At the r²SCAN level, AgGa₃As₂Se₂ in P4̄m2 shows a specific heat at constant volume at 298 K of 0.301 J g⁻¹ K⁻¹.
According to r2SCAN+rVV10, Na₂YSbSe₄ in P2/m has a zz component of the Y electric-field-gradient tensor in its principal axis system of 1.00 ×10²¹ V/m², an Y quadrupolar asymmetry parameter ηQ of 0.09, a zz component of the Sb electric-field-gradient tensor in its principal axis system of 1.72 ×10²¹ V/m², a Sb quadrupolar asymmetry parameter ηQ of 0.33, an absolute value of eQV_zz/h at the antimony nucleus of 22.6 MHz and a max. NQR freq. (Sb) of 6.63 MHz.
According to r²SCAN, Co₂MnAl in P4/mmm has a bare plasma frequency ωpl of 3.35 eV, a square root of the mean-square Fermi velocity of 3.37 ×10⁵ m/s, a ρλ of 15.9 ×10⁻¹⁶ Ω m², a plasma frequency along the direction where it is lowest of 3.22 eV, a maximum Drude plasma frequency of 3.41 eV and a resistivity × MFP along the best axis of 15.9 ×10⁻¹⁶ Ω m².
According to r²SCAN, double perovskite Ca₂MgTeO₆ has a linear strain along a (%) per 1% increase in volume of 0.31, a Δb/b (%) per 1% ΔV/V of 0.34 and a % change in c per 1% change in cell volume of 0.34.